Computed values

r2SCAN+rVV10 predicts that monoclinic Cs2Bi2NpS6 (#12) has an energy above hull of 0.0 meV/atom, a cohesive energy of 3.92 eV/atom, a density of 5.26 g/cm³ and a formation energy with spin-orbit coupling of -1.140 eV/atom.

r2SCAN predicts that monoclinic CsBi(CO3)2 (#15) has a volume of 16 Å³/atom.

r2SCAN+U shifted to the HSE06 gap gives monoclinic HfV2O6 (#12) an onset of direct absorption at 1 per μm of 3.00 eV, a computed onset above band gap of 0.04 eV, an onset of direct absorption at 10 per μm of 3.53 eV, a direct absorption at 589 nm of 0.00 per μm and an efficiency of an ideal solar cell 0.5 μm thick by direct absorption of 4.3 %.

r2SCAN predicts that orthorhombic Mg3PdCu (#63) has a unscreened plasma energy of free electrons of 7.27 eV, a least unscreened plasma energy over polarisations of 6.89 eV, a lowest plasmon of 11.67 eV, a plasmonic quality −ε1/ε2 at 633 nm of 1.0, a sunlight absorbed by an opaque piece of 21 % and a daylight through a 10 nm film of 31 %.

PET-OMAD-S (machine-learned potential) predicts that MgScZr2C (P4/mmm) has a lowest optical phonon at the zone centre (negative if imaginary) of 145.7 cm⁻¹.

r2SCAN predicts that hexagonal Cr4GeAsN2 (#187) has a largest spin moment within a sphere of 2.47 μB.

r2SCAN+rVV10 with HSE06 band edges gives rhombohedral RbLaO2 (0001) covered by trigonal ZrSe2 (0001) a valence offset (film less substrate) of 0.201 eV and a conduction offset (film less substrate) of -3.70 eV.

r2SCAN predicts that orthorhombic Ba4ZnAg2Al (#25) (Pmm2 configuration, 0% heteroatomic pairs) has a volume of 37 Å³/atom.

r2SCAN predicts that monoclinic Ba2Pd6InBi (#12) has an electrons per atom (filled shells, In 5p) of 2.2, a band centre from the Fermi level (filled shells, In 5p) of -2.48 eV, an electrons per atom (filled shells, Bi 6s) of 1.7, a band centre from the Fermi level (filled shells, Bi 6s) of -11.55 eV, an electrons per atom (filled shells, Bi 6p) of 3.7 and a band centre from the Fermi level (filled shells, Bi 6p) of -3.08 eV.

r2SCAN predicts that rhombohedral rubidium hexafluorobromate (RbBrF6) (#166) has a nearest neighbours (Br–F) of 1.88 Å and a nearest neighbours (Rb–F) of 2.97 Å.

MS0 predicts that a titanium-on-hafnium substitution (site 2 of 2) in trigonal Hf2TaSnS8 (#156) (substitution level 1/8) (remark: doubtful: it includes the strain energy of another functional's geometry) has a substitution energy of 0.7 eV.

r2SCAN+rVV10 predicts that K3Pu2HfSe6 (C2/m) has a plasma frequency of 0.62 eV, a rms Fermi velocity of 0.86 ×10⁵ m/s, a resistivity times mean free path of 131 ×10⁻¹⁶ Ω m², a lowest plasma frequency of 0.28 eV, a highest plasma frequency of 0.86 eV and a resistivity times mean free path along best axis of 66.5 ×10⁻¹⁶ Ω m².

LDA predicts that trigonal Ga2BSb3 (#156) has a density of states within about 0.2 eV of the Fermi level of 0.041 states/eV per atom.

r2SCAN predicts that a HfxSi1−xO2 (x = 0.9)/Ge gate stack (remark: a learned potential made the glass; this method failed its lab check) has an insulator density of 8.129 g/cm³ and an insulator's optical permittivity of 3.819.

r2SCAN+rVV10 gives amorphous Si90B10 oxide (remark: a learned potential made the glass) a density of 2.16 g/cm³.

r2SCAN predicts that tetragonal Cu2PtSi (#129) has a density of 11.43 g/cm³, an energy above competing phases of 119 meV/atom, a cohesive energy of 4.76 eV/atom and a states at Fermi level of 0.30 per eV per atom.

PET-MAD-S 1.6 (machine-learned potential) gives tetragonal TiSiC2 (#115) an elastic constant C44 of 86.84 GPa, a Poisson's ratio (Hill average) of 0.312, a longitudinal speed of sound in a polycrystal of 9.142 km/s, a transverse speed of sound in a polycrystal of 4.776 km/s and an elastic Debye temperature of 701.1 K.

r2SCAN gives Mg2VO3(PO4) (Cm) an electron mass (along b) of 8.5 m_e, an electron mass (at 24° from the normal to the ab plane) of 11 m_e and an electron mass (at 8° from [10−1]) of 14 m_e.

r2SCAN gives CsMoO2F3 (Imma) (remark: has imaginary modes) an electronic permittivity of 2.49, a refractive index of 1.58, a birefringence of 0.101, a reflectance below the gap of 0.050, an electronic polarisability of 10.2 Å³ per formula unit and a highest polar longitudinal frequency of 1017 cm-1.

r2SCAN predicts that orthorhombic Mn3Co4Ge6 (#35) has a formation energy of -0.1 eV/atom.

r2SCAN with HSE06 band edges gives a molybdenum-on-aluminum substitution in YAG garnet (Wyck. 16a, frac. coords. 0 0 0) (remark: further charges may be stable) an emission width at 300 K (electron capture at charge +2) of 0.71 eV.

r2SCAN+rVV10 predicts that monoclinic BaSr2Ir (#8) has a states at the Fermi level of 0.54 per eV per atom.

r2SCAN predicts that tetragonal Ti4NbN4 (#87) has a lattice constant a of 6.708 Å and a lattice constant c of 4.263 Å.

r2SCAN predicts that hexagonal Ti3Cr2Si3 (#193) has a reflectance (450 nm) of 53 %, a reflectance (550 nm) of 54 %, a reflectance (633 nm) of 55 % and a reflectance (650 nm) of 55 %.

r2SCAN+rVV10 shifted to the HSE06 gap gives Tl3Tm2BiTe6 (C2/m) a refractive index at 589 nm (along b) of 4.37, a refractive index at 589 nm (at 45° from c) of 4.42 and a refractive index at 589 nm (at 27° from a) of 4.88.

PBEsol gives monoclinic K2YBiS4 (#10) a lowest optical phonon at the zone centre (negative if imaginary) of 60.97 cm⁻¹, a mean electronic relative permittivity of 6.103 and a long-wavelength refractive index (mean over directions) of 2.470.

r2SCAN+rVV10 predicts that monoclinic C5H2F4N2 (#14) has an electrons per atom (filled shells, F 2p) of 5.3 and a band centre from the valence band top (filled shells, F 2p) of -6.34 eV.

HSE06 predicts that orthorhombic RhPtNi2Cu4 (#42) has a formation energy of -0.1 eV/atom.

HSE06 gives Co(OH)Cl (P63mc) a sizes of the largest moments within atomic spheres (Co) of 2.62 μB.

r2SCAN with hybrid band edges predicts that amorphous Be0.7Si0.3O1.3 on GaN (remark: a learned potential made the glass; this method failed a lab check: barrier for electrons) has an electron barrier of 3.736 eV.

HSE06 with spin–orbit coupling predicts that mobile electrons in beta-hafnium nitride chloride has a highest power factor over relaxation time (300 K) of 13 ×10¹⁰ W/(m K² s), a highest power factor over relaxation time (600 K) of 27 ×10¹⁰ W/(m K² s) and a highest power factor over relaxation time (900 K) of 39 ×10¹⁰ W/(m K² s).

r2SCAN+rVV10 gives 92.5SiO2-4.8Al2O3-2.7P2O5 glass (mol%) (remark: a learned potential made the glass) a density of 2.251 g/cm³, a Young's modulus of 66.539 GPa, a mean coordination of the cations of 3.995, a mean bond length of 1.626 Å and a formation energy of -2.943 eV/atom.